Within DFT (r2SCAN), V2MnFe (P4/mmm) is found to have a vanadium electric field gradient (Vzz) of -0.02 ×10²¹ V/m², a manganese electric field gradient (Vzz) of 0.21 ×10²¹ V/m², a (Vxx − Vyy)/Vzz at the Mn site of 0.00, a magnitude of the Mn quadrupole coupling constant of 1.67 MHz, a highest zero-field quadrupole resonance frequency of the Mn nuclei of 0.501 MHz and an iron electric field gradient (Vzz) of -0.13 ×10²¹ V/m².
Within r²SCAN+rVV10, Nd4N2Te3 (Pnma) is found to have a nitrogen electric field gradient (Vzz) of -1.37 ×10²¹ V/m², a (Vxx − Vyy)/Vzz at the N site of 0.16, a magnitude of the N quadrupole coupling constant of 0.678 MHz and a highest zero-field quadrupole resonance frequency of the N nuclei of 0.536 MHz.
Within DFT (r2SCAN), Sr2Au4InAl3 (P-4m2) is found to have a strontium electric field gradient (Vzz) of 2.18 ×10²¹ V/m², a (Vxx − Vyy)/Vzz at the Sr site of 0.15, a magnitude of the Sr quadrupole coupling constant of 16.1 MHz, a highest zero-field quadrupole resonance frequency of the Sr nuclei of 2.68 MHz, an indium electric field gradient (Vzz) of -3.31 ×10²¹ V/m² and a (Vxx − Vyy)/Vzz at the In site of 0.00.
Mg8CoGa2 (C2/m) was studied in DFT (r2SCAN), where its cobalt electric field gradient (Vzz) equals 0.76 ×10²¹ V/m², its (Vxx − Vyy)/Vzz at the Co site equals 0.88, its magnitude of the Co quadrupole coupling constant equals 7.74 MHz, its highest zero-field quadrupole resonance frequency of the Co nuclei equals 1.52 MHz, its gallium electric field gradient (Vzz) equals 3.61 ×10²¹ V/m² and its (Vxx − Vyy)/Vzz at the Ga site equals 0.74.
Within DFT (r2SCAN), BaHfGeO5 (C2/c) is found to have a barium electric field gradient (Vzz) of 18.0 ×10²¹ V/m², a (Vxx − Vyy)/Vzz at the Ba site of 0.63, a magnitude of the Ba quadrupole coupling constant of 103 MHz, a highest zero-field quadrupole resonance frequency of the Ba nuclei of 54.7 MHz, a hafnium electric field gradient (Vzz) of -43.2 ×10²¹ V/m² and a (Vxx − Vyy)/Vzz at the Hf site of 0.49.
olivine-type Mg2SiS4 was studied in DFT (r2SCAN), where its silicon electric field gradient (Vzz) equals -0.80 ×10²¹ V/m² and its (Vxx − Vyy)/Vzz at the Si site equals 0.34.
Within DFT (r2SCAN), AcMg2VN4 (Pmn2_1) is found to have a magnesium electric field gradient (Vzz) of -1.05 ×10²¹ V/m², a (Vxx − Vyy)/Vzz at the Mg site of 0.90, a magnitude of the Mg quadrupole coupling constant of 5.06 MHz, a highest zero-field quadrupole resonance frequency of the Mg nuclei of 1.36 MHz, an actinium electric field gradient (Vzz) of 23.4 ×10²¹ V/m² and a (Vxx − Vyy)/Vzz at the Ac site of 0.40.
NbMnCoIr (Pmmm) was studied in DFT (r2SCAN), where its niobium electric field gradient (Vzz) equals 4.70 ×10²¹ V/m², its (Vxx − Vyy)/Vzz at the Nb site equals 0.08, its magnitude of the Nb quadrupole coupling constant equals 36.4 MHz, its highest zero-field quadrupole resonance frequency of the Nb nuclei equals 6.06 MHz, its manganese electric field gradient (Vzz) equals -1.85 ×10²¹ V/m² and its (Vxx − Vyy)/Vzz at the Mn site equals 0.15.
Within DFT (r2SCAN), TaPd8Zn2 (C2/m) is found to have a tantalum electric field gradient (Vzz) of -2.46 ×10²¹ V/m², a (Vxx − Vyy)/Vzz at the Ta site of 0.78, a magnitude of the Ta quadrupole coupling constant of 189 MHz, a highest zero-field quadrupole resonance frequency of the Ta nuclei of 37.8 MHz, a zinc electric field gradient (Vzz) of -1.85 ×10²¹ V/m² and a (Vxx − Vyy)/Vzz at the Zn site of 0.28.
Within DFT (r2SCAN), Y2RhIrB2N2 (P-4m2) is found to have an yttrium electric field gradient (Vzz) of -12.2 ×10²¹ V/m², a (Vxx − Vyy)/Vzz at the Y site of 0.04, a rhodium electric field gradient (Vzz) of 18.3 ×10²¹ V/m², a (Vxx − Vyy)/Vzz at the Rh site of 0.00 and a (Vxx − Vyy)/Vzz at the B site of 0.25.
Within DFT (r2SCAN), Rb2SeOF4 (Cmcm) is found to have a fluorine electric field gradient (Vzz) of 11.6 ×10²¹ V/m² and a (Vxx − Vyy)/Vzz at the F site of 0.19.
skutterudite EuOs4Sb12 was studied in r²SCAN+rVV10, where its europium electric field gradient (Vzz) equals 0.00 ×10²¹ V/m², its antimony electric field gradient (Vzz) equals -21.7 ×10²¹ V/m², its (Vxx − Vyy)/Vzz at the Sb site equals 0.43, its magnitude of the Sb quadrupole coupling constant equals 285 MHz and its highest zero-field quadrupole resonance frequency of the Sb nuclei equals 82.6 MHz.
KCaAcBr6 (P-31c) was studied in r²SCAN+rVV10, where its potassium electric field gradient (Vzz) equals 0.35 ×10²¹ V/m², its (Vxx − Vyy)/Vzz at the K site equals 0.00, its magnitude of the K quadrupole coupling constant equals 0.515 MHz, its highest zero-field quadrupole resonance frequency of the K nuclei equals 0.258 MHz, its calcium electric field gradient (Vzz) equals 0.067 ×10²¹ V/m² and its (Vxx − Vyy)/Vzz at the Ca site equals 0.00.
Ca2RhCuGa (Imm2) was studied in DFT (r2SCAN), where its calcium electric field gradient (Vzz) equals -2.92 ×10²¹ V/m², its (Vxx − Vyy)/Vzz at the Ca site equals 0.72, its magnitude of the Ca quadrupole coupling constant equals 2.88 MHz, its highest zero-field quadrupole resonance frequency of the Ca nuclei equals 0.584 MHz, its rhodium electric field gradient (Vzz) equals -8.05 ×10²¹ V/m² and its (Vxx − Vyy)/Vzz at the Rh site equals 0.47.
Rb2Mo(O2)4 (P21/c) was studied in DFT (r2SCAN), where its molybdenum electric field gradient (Vzz) equals -9.14 ×10²¹ V/m², its (Vxx − Vyy)/Vzz at the Mo site equals 0.12, its magnitude of the Mo quadrupole coupling constant equals 4.86 MHz and its highest zero-field quadrupole resonance frequency of the Mo nuclei equals 1.45 MHz.
HfTi3Bi (C2/m) was studied in DFT (r2SCAN), where its hafnium electric field gradient (Vzz) equals 14.7 ×10²¹ V/m², its (Vxx − Vyy)/Vzz at the Hf site equals 0.13, its magnitude of the Hf quadrupole coupling constant equals 1195 MHz, its highest zero-field quadrupole resonance frequency of the Hf nuclei equals 256 MHz, its bismuth electric field gradient (Vzz) equals 8.81 ×10²¹ V/m² and its (Vxx − Vyy)/Vzz at the Bi site equals 0.81.
SrAl2O4 (C2) was studied in DFT (r2SCAN), where its strontium electric field gradient (Vzz) equals -8.60 ×10²¹ V/m², its (Vxx − Vyy)/Vzz at the Sr site equals 0.45, its magnitude of the Sr quadrupole coupling constant equals 63.5 MHz and its highest zero-field quadrupole resonance frequency of the Sr nuclei equals 10.4 MHz.
Within r²SCAN+rVV10, Cs2NaHgCl5 (Cmc2_1) is found to have a sodium electric field gradient (Vzz) of 0.96 ×10²¹ V/m², a (Vxx − Vyy)/Vzz at the Na site of 0.86, a magnitude of the Na quadrupole coupling constant of 2.42 MHz and a highest zero-field quadrupole resonance frequency of the Na nuclei of 1.35 MHz.
Within DFT (r2SCAN), YMg3Pd2 (P6/mmm) is found to have an yttrium electric field gradient (Vzz) of 5.97 ×10²¹ V/m², a (Vxx − Vyy)/Vzz at the Y site of 0.00, a magnesium electric field gradient (Vzz) of 1.81 ×10²¹ V/m², a (Vxx − Vyy)/Vzz at the Mg site of 0.25, a magnitude of the Mg quadrupole coupling constant of 8.69 MHz and a highest zero-field quadrupole resonance frequency of the Mg nuclei of 2.57 MHz.
Nd4Cu(TeO3)5Cl3 (C2) was studied in DFT (r2SCAN), where its copper electric field gradient (Vzz) equals 3.46 ×10²¹ V/m², its (Vxx − Vyy)/Vzz at the Cu site equals 0.55, its magnitude of the Cu quadrupole coupling constant equals 18.4 MHz and its highest zero-field quadrupole resonance frequency of the Cu nuclei equals 9.67 MHz.
Within r²SCAN+U, MnGa2AsO8 (Cmmm) is found to have a manganese electric field gradient (Vzz) of 4.93 ×10²¹ V/m², a (Vxx − Vyy)/Vzz at the Mn site of 0.92, a magnitude of the Mn quadrupole coupling constant of 39.3 MHz, a highest zero-field quadrupole resonance frequency of the Mn nuclei of 10.5 MHz, a gallium electric field gradient (Vzz) of 5.80 ×10²¹ V/m² and a (Vxx − Vyy)/Vzz at the Ga site of 0.22.
Within DFT (r2SCAN), KPt5Ge2 (Immm) is found to have a potassium electric field gradient (Vzz) of 1.16 ×10²¹ V/m², a (Vxx − Vyy)/Vzz at the K site of 0.72, a magnitude of the K quadrupole coupling constant of 1.69 MHz, a highest zero-field quadrupole resonance frequency of the K nuclei of 0.915 MHz, a germanium electric field gradient (Vzz) of 9.46 ×10²¹ V/m² and a (Vxx − Vyy)/Vzz at the Ge site of 0.45.
Within r²SCAN+rVV10, Cs2Th(SH)2S2 (P-1) is found to have a cesium electric field gradient (Vzz) of 5.77 ×10²¹ V/m², a (Vxx − Vyy)/Vzz at the Cs site of 0.25, a magnitude of the Cs quadrupole coupling constant of 0.479 MHz, a highest zero-field quadrupole resonance frequency of the Cs nuclei of 0.102 MHz, a thorium electric field gradient (Vzz) of -22.7 ×10²¹ V/m² and a (Vxx − Vyy)/Vzz at the Th site of 0.70.
Within DFT (r2SCAN), Pt7Sn (Fm-3m) is found to have a tin electric field gradient (Vzz) of 0.00 ×10²¹ V/m².